| formula | symmetry | system | measured | theory | remark | result |
|---|---|---|---|---|---|---|
| BaZn<sub>4</sub>Sn<sub>12</sub> | Im-3 | - | - | r2SCAN meta-GGA | - | unscreened free-electron (Drude) plasma energy 3.76 eV; energy of the lowest plasmon mode 12.70 eV; LSPR quality factor −ε′/ε″ (λ = 633 nm) 0.48; solar absorptance of an opaque sample 27 %; visible light transmittance of a 10 nm film 16 %; average imaginary part of the interband relative permittivity (800–2500 nm) 79 |
| Y3Ni4In4 | Immm | - | - | r2SCAN meta-GGA | - | absorption cross section per particle volume (C<sub>abs</sub>/V) for a small sphere immersed in water, 400 to 700 nm 17 μm²/μm³; absorption cross section per particle volume (C<sub>abs</sub>/V) for a small sphere immersed in water, 700 to 1350 nm 6.0 μm²/μm³ |
| niobium indium carbide MAX phase | P6<sub>3</sub>/mmc | - | superconducting temperature 7.5 K | isotropic Eliashberg theory in r²SCAN | - | isotropic Eliashberg T<sub>c</sub> (r2SCAN) 0.3 K |
| AgAlSiTe<sub>4</sub> | I-4 | at 600 kelvin | - | r²SCAN+rVV10 | - | phonon thermal conductivity 1.2 W m-1 K-1; lattice thermal conductivity κ<sub>l</sub> in the absence of isotopic disorder 1.2 W m-1 K-1; κ<sub>lat</sub> (grain size 100 nm) 0.85 W m-1 K-1; lattice contribution to the thermal diffusivity 0.89 mm²/s; constant-volume heat capacity 1.34 MJ/(m³ K); anharmonic linewidth/frequency (heat-capacity-weighted, %) 3.3 |
| RbSrCuF<sub>6</sub> | Imma | - | - | r2SCAN meta-GGA | - | theoretical VBM–CBM gap 1.36 eV |
| ordered Zr<sub>3</sub>Al<sub>0.5</sub>Ga<sub>0.5</sub>Se | Amm2 | - | - | r2SCAN meta-GGA | - | average volume per atom 21.3 A^3/atom |
| Hf<sub>3</sub>IrSi<sub>3</sub> | C2/m | - | - | r2SCAN meta-GGA | - | absorption cross section per particle volume (C<sub>abs</sub>/V) for a small sphere immersed in water, 400 to 700 nm 12 μm²/μm³; absorption cross section per particle volume (C<sub>abs</sub>/V) for a small sphere immersed in water, 700 to 1350 nm 5.2 μm²/μm³ |
| MgZrNi<sub>2</sub>Bi<sub>2</sub> | I-42d | - | - | r2SCAN meta-GGA | signs depend on the cell's orientation | piezoelectric coefficient e14 0.02 C/m2; piezoelectric coefficient e36 0.10 C/m2 |
| WPd<sub>2</sub> | Immm | (110) slab | - | DFT (PBEsol) | - | work function 5.13 eV |
| R-3m Sb2Te3(0001) on P-3m1 Pd3P2S8(0001) | - | - | - | r²SCAN+rVV10 | - | work of separation (WoS) 0.0922 J/m^2; closest atomic contact across the interface 3.43 angstrom; interfacial dipole energy -0.00647 eV |
| KScNb<sub>2</sub>O<sub>6</sub> | I-42m | - | - | DFT (PBEsol) | - | average volume per atom 11.9 A^3/atom |
| LaAuIn<sub>2</sub> | I4/mmm | - | - | r2SCAN meta-GGA | - | 450 nm reflectance 57 %; 550 nm reflectance 69 %; 633 nm reflectance 73 %; 650 nm reflectance 74 % |
| PtGa<sub>8</sub>O<sub>8</sub> | Fm-3m | - | - | r2SCAN meta-GGA | - | dE_g/dP 33.0 meV/GPa; theoretical volume deformation potential of the band gap a<sub>V</sub> -5.65 eV; theoretical hydrostatic deformation potential of the lowest direct gap (dE/d ln V) -5.65 eV; bulk modulus B 171 GPa |
| NaY(PO<sub>4</sub>)F | C2/m | Mg substitutional on Na (Mg<sub>Na</sub>) | - | r²SCAN with HSE06 band edges | - | spectral width of the emission at T = 300 K (h⁺ capture, initial q = 0) 0.78 eV |
| barium magnesium tantalum oxide (Ba<sub>3</sub>MgTa<sub>2</sub>O<sub>9</sub>) | P6<sub>3</sub>/mmc | - | - | HSE06 hybrid DFT | - | theoretical VBM–CBM gap 5.18 eV |
| CdCo<sub>2</sub>F<sub>6</sub> | P-31m | at 300 kelvin | - | r²SCAN+U | - | κ<sub>L</sub>,a 5.3 W m-1 K-1; κ<sub>L</sub> along b 5.3 W m-1 K-1; lattice thermal conductivity along [001] 4.5 W m-1 K-1 |
| MnFe | P-3m1 | - | - | r2SCAN meta-GGA | - | ΔE<sub>f</sub> 0.62 eV/atom |
| Nb3CrAl2Si2 | P3m1 | - | - | r2SCAN meta-GGA | - | bulk modulus B 136 GPa |
| ordered CaW<sub>0.5</sub>Mo<sub>0.5</sub>O<sub>3</sub> | C2/m | - | - | r²SCAN+U | - | single-crystal elastic constant C46 -31.0 GPa |
| YNi<sub>2</sub>Zn<sub>5</sub> | Immm | - | - | r2SCAN meta-GGA | - | imaginary dielectric function ε<sub>2</sub> (interband only) at 0.5 eV 91; imaginary dielectric function ε<sub>2</sub> (interband only) at 0.75 eV 69; imaginary dielectric function ε<sub>2</sub> (interband only) at 1 eV 50; imaginary dielectric function ε<sub>2</sub> (interband only) at 1.25 eV 33; imaginary dielectric function ε<sub>2</sub> (interband only) at 1.5 eV 20; imaginary dielectric function ε<sub>2</sub> (interband only) at 2 eV 12 |
| ScY<sub>3</sub>Ag<sub>2</sub> | P4/mmm | - | - | MACE-MPA-0 (machine-learned potential) | - | elastic stiffness constant C<sub>44</sub> 35.64 GPa; Poisson's ratio (Voigt–Reuss–Hill average) 0.296; isotropic aggregate V<sub>P</sub> 3.964 km s⁻¹; transverse wave speed c<sub>T</sub> in a polycrystalline solid 2.135 km s⁻¹; elastic-constant Debye temperature T<sub>D</sub> 240.1 K |
| Na<sub>4</sub>AgBr<sub>5</sub> | Immm | - | - | r²SCAN+rVV10 shifted to the HSE06 gap | - | refractive index n (λ → ∞) 1.78; electronic contribution to the dielectric constant 3.18; RI at 589 nm 1.82; optical anisotropy Δn in the long-wavelength limit 0.017; Δn(589 nm) 0.022; Abbe's number 32 |
| P3121 BeF2(10-11) on Pm-3m RbCaF3(100) | - | - | - | r²SCAN+rVV10 | - | work of separation (WoS) 1.18 J/m^2; closest atomic contact across the interface 1.53 angstrom; interfacial dipole energy 2.94 eV |
| PbB<sub>5</sub>O<sub>7</sub>F<sub>3</sub> | Cmc2<sub>1</sub> | at 300 kelvin | - | r2SCAN meta-GGA | - | cubic anharmonicity of the forces at classical thermal amplitudes as a percentage of the harmonic term 11 |
| YGa<sub>6</sub>Al | P4/mmm | - | - | r2SCAN meta-GGA | - | single-crystal elastic constant C11 75.5 GPa; single-crystal elastic constant C12 64.9 GPa; single-crystal elastic constant C13 57.4 GPa; single-crystal elastic constant C33 111 GPa; single-crystal elastic constant C44 39.0 GPa; single-crystal elastic constant C66 29.2 GPa |
| orthorhombic Pd<sub>3</sub>B(110)/orthorhombic AuSn<sub>4</sub>(010) | - | - | - | r²SCAN+rVV10 | - | work of separation (WoS) 2.21 J/m^2; closest atomic contact across the interface 2.31 angstrom; work function of Pd<sub>3</sub>B minus that of AuSn<sub>4</sub> 0.66 eV |
| Fr4ZnAsP | R3m | - | - | DFT (PBEsol) | - | Voigt–Reuss–Hill shear modulus 6.51 GPa; modulus of elasticity (Hill average) 16.89 GPa; maximum zone-centre phonon frequency ω<sub>max</sub> of the modelled cell 384.1 cm-1; mixing enthalpy with respect to R-3m Fr<sub>4</sub>ZnP<sub>2</sub> and R-3m Fr<sub>4</sub>ZnAs<sub>2</sub> 0.663 meV per atom; Poisson's ratio (Voigt–Reuss–Hill average) 0.297; isotropic aggregate V<sub>P</sub> 1.984 km s⁻¹ |
| Cs<sub>2</sub>PdH<sub>4</sub> | P4<sub>2</sub>/mnm | uniaxially strained by +1.2% along [001] | - | HSE06+BSE | - | lowest dipole-allowed exciton energy 3.057 eV |
| Ga<sub>6</sub>N<sub>2</sub>As<sub>3</sub>Sb | Pmm2 | - | - | HSE06 hybrid DFT | - | theoretical VBM–CBM gap 0.00 eV |
| MnNbS<sub>4</sub> | P2/m | - | - | r²SCAN+rVV10 | - | ΔE<sub>f</sub> -0.95 eV/atom |
| Ba2AgIrO6 | Fm-3m | - | - | r2SCAN meta-GGA | - | electric field gradient (EFG) V<sub>zz</sub> at silver nuclei 0.00 ×10²¹ V/m²; electric field gradient (EFG) V<sub>zz</sub> at barium nuclei 0.00 ×10²¹ V/m²; electric field gradient (EFG) V<sub>zz</sub> at iridium nuclei 0.00 ×10²¹ V/m²; electric field gradient (EFG) V<sub>zz</sub> at oxygen nuclei 10.9 ×10²¹ V/m²; EFG asymmetry parameter η at the O site 0.00; size of the O NMR quadrupolar coupling C<sub>Q</sub> 6.74 MHz |
| Te3As4 | R-3m | - | - | r²SCAN+D3(BJ) | - | lattice parameter a 3.979 angstrom; unit-cell parameter c 39.23 angstrom |